First-principles data

GaAlNAs [P3m1]; PBEsol; unit-cell volume (4 atoms): 64.24 Å³